Computed values

Formula & Symmetry & Method & Formation energy [eV/atom] \\
\hline
Lu2O2S & #164 & r2SCAN & -3.46 \\